r2SCAN+rVV10 predicts that CaBi3O4Br3 (I4mm) has an energy above hull of 25 meV/atom, a cohesive energy of 4.00 eV/atom, a density of 7.35 g/cm³ and a formation energy with spin-orbit coupling of -1.542 eV/atom.
r2SCAN+rVV10 gives C13H11BrN2O3S (P21) an energy above hull of 279 meV/atom, a cohesive energy of 4.97 eV/atom and a density of 1.87 g/cm³.
r2SCAN+rVV10 predicts that TlCa2PuCl8 (P2/m) has an energy above hull of 79 meV/atom, a cohesive energy of 4.13 eV/atom, a density of 3.77 g/cm³ and a formation energy with spin-orbit coupling of -2.355 eV/atom.
r2SCAN+U gives SrLaMo2O8 (I-4) an energy above hull of 30 meV/atom and a density of 5.25 g/cm³.
r2SCAN+U gives LaNp2O6 (P-1) an energy above hull of 11 meV/atom and a density of 9.46 g/cm³.
DFT (r2SCAN) gives Gd2Ru2O7 (Fd-3m) an energy above hull of 0.0 meV/atom, a cohesive energy of 6.08 eV/atom and a density of 7.79 g/cm³.
DFT (r2SCAN) predicts that TaIrSn (F-43m) has an energy above hull of 0.0 meV/atom, a cohesive energy of 6.73 eV/atom, a density of 13.75 g/cm³ and a formation energy with spin-orbit coupling of -0.625 eV/atom.
r2SCAN+U+rVV10 predicts that TiNbI6 (C2/m) has an energy above hull of 38 meV/atom, a density of 5.07 g/cm³ and a formation energy with spin-orbit coupling of -0.730 eV/atom.
r2SCAN+U gives CuNiPtO4 (Imma) an energy above hull of 24 meV/atom, a density of 8.24 g/cm³ and a formation energy with spin-orbit coupling of -0.885 eV/atom.
r2SCAN+U predicts that CuMnF6 (R-3) has an energy above hull of 0.0 meV/atom and a density of 4.19 g/cm³.
r2SCAN+rVV10 gives CsCoScSe3 (Cmcm) an energy above hull of 0.0 meV/atom, a cohesive energy of 4.40 eV/atom and a density of 4.86 g/cm³.
r2SCAN+rVV10 gives K3PrEr2Se6 (C2/m) (remark: 4f levels left out) an energy above hull of 6 meV/atom and a density of 5.10 g/cm³.